Within MACE-MPA-0+D3(BJ) (machine-learned potential), Rb2SCl4 (space group I4/mmm, no. 139) is found to have a lowest Γ-point phonon frequency excluding acoustic modes (imaginary reported as negative) of 37.24 1/cm.
Cs2KCuCl6 (space group Fm-3m, no. 225) was studied in r2SCAN+rVV10, where its principal EFG component V_zz at the Cs site equals 0.00 ×10²¹ V/m², its principal EFG component V_zz at the K site equals 0.077 ×10²¹ V/m², its K-site field-gradient asymmetry parameter equals 0.00, its modulus of the potassium nuclear quadrupole coupling e²Qq/h equals 0.113 MHz, its K NQR frequency ν_NQR (highest line) equals 0.056 MHz and its principal EFG component V_zz at the Cu site equals 0.00 ×10²¹ V/m².
Within r²SCAN, MgCo4In (space group F-43m) is found to have a CIE 1976 lightness of 84, a color coordinate a* of 1, a CIELAB b* of 8 and a CIE 1976 a,b chroma of 8.
Mn2Te3Se (space group Pm, no. 6) was studied in r2SCAN+rVV10, where its 3d-projected electron count per Mn site in the occupied bands equals 5.5, its mean energy of the filled manganese 3d states measured from the Fermi level equals -3.42 eV, its 5s-projected electron count per Te site in the occupied bands equals 1.9, its mean energy of the filled tellurium 5s states measured from the Fermi level equals -11.35 eV, its 5p-projected electron count per Te site in the occupied bands equals 4.4 and its mean energy of the filled tellurium 5p states measured from the Fermi level equals -2.95 eV.
TaGe (space group P2_13, no. 198) was studied in r²SCAN, where its energy below which phonons contribute half of the electrical resistivity at 77 K equals 14 meV.
Y5SiS4 (space group I4/m, no. 87) was studied in r²SCAN, where its electron–phonon mass-enhancement parameter λ equals 0.35, its proportion of the total e-ph coupling strength λ carried by the three lowest-lying branches equals 10 %, its superconducting transition temperature equals 0.12 K, its anisotropic T_c equals 0.14 K, its McMillan superconducting critical temperature equals 0.14 K and its Allen–Dynes T_c equals 0.14 K.
Within GGA-PBEsol, Ga3PSb2 (space group P3m1, no. 156) is found to have a formation energy from the elements of -0.15 eV per atom.
LaCoThS5 (space group Cc, no. 9) was studied in r2SCAN+rVV10, where its average volume per atom equals 21.5 A^3/atom.
Within HSE06, the HgZn3S4(010) surface (space group Pmn2_1, no. 31) (HgZnS-terminated, with S beneath, from the bulk band edges) is found to have a surface electron affinity χ of 4.13 eV.
CaMgSe2 (space group C2/m) was studied in HSE06, where its calculated band-gap energy equals 2.99 eV.
Within r²SCAN, Y2Au2Zn (space group P4/mbm) is found to have a CIE 1976 lightness of 77, a color coordinate a* of 7, a CIELAB b* of 10 and a CIE 1976 a,b chroma of 13.
Within r²SCAN, MgAt2O6 (space group P21) is found to have a principal EFG component V_zz at the Mg site of -0.85 ×10²¹ V/m², a Mg-site field-gradient asymmetry parameter of 0.78, a modulus of the magnesium nuclear quadrupole coupling e²Qq/h of 4.09 MHz and a Mg NQR frequency ν_NQR (highest line) of 1.12 MHz.
Within HSE06+D3(BJ), Mo2SnS6 (space group P3m1) is found to have a calculated width of the largest electronic gap close to E_F of 0.494 eV and a calculated energy separation between the highest filled and lowest empty states of 0.494 eV.
Within r2SCAN with the gap of HSE06, with independent particles, Sn2OIF (space group Ama2, no. 40) is found to have a k_film(248 nm) of 1.68 and a 248 nm refractive index (RI) of the film of 2.61.
Within PBE0, Be on B's site next to a vacancy of N in h-BN (space group P63/mmc) is found to have a (+2/0) defect level above the top of the valence band of 0.45 eV, an acceptor ionization energy (0/-1) of 4.81 eV and a (-1/-2) defect level above the top of the valence band of 5.91 eV.
a film of TiO2(101) [I4_1/amd] on HfSe3(001) [P2_1/m] was studied in r2SCAN+rVV10, where its work of separation (WoS) equals 0.30 J m-2, its shortest interfacial contact distance equals 3.09 Å and its interface dipole barrier equals 0.34 eV.
Within r²SCAN, YCuSi3 (space group P2/m, no. 10) is found to have a ρλ along the worst axis of 68.9 ×10⁻¹⁶ Ω m².
hexagonal Pd2Ge was studied in HSE06 + spin-orbit coupling, where its S_undoped(300 K) equals 3 μV/K, its S_undoped(600 K) equals 5 μV/K and its S_undoped(900 K) equals 8 μV/K.
Within r²SCAN, Ba4PtTi2O10 (space group Cmce, no. 64) is found to have a Ti–O nearest-neighbor distance of 1.78 Å, a Pt–O nearest-neighbor distance of 2.03 Å and a Ba–O nearest-neighbor distance of 2.68 Å.
Within HSE06, CuC2N3 (space group Cmcm, no. 63) is found to have a calculated lowest direct bandgap of 3.62 eV.
Within optB86b-vdW, alpha-TiNBr is found to have a formation energy from the elements of -1.50 eV per atom.
Within r2SCAN+U, Cr2O3F (space group Imma, no. 74) is found to have an average volume per atom of 10.0 A^3/atom.
the Mg3N2(110) surface (space group Ia-3, no. 206) (Mg2N-terminated, with Mg2N2 beneath, from the bulk band edges) was studied in HSE06, where its surface ionization potential equals 4.92 eV.
Ti2WAl3 (space group Cmmm, no. 65) was studied in PET-MAD-S 1.6 (machine-learned potential), where its lowest Γ-point phonon frequency excluding acoustic modes (imaginary reported as negative) equals 174.0 1/cm.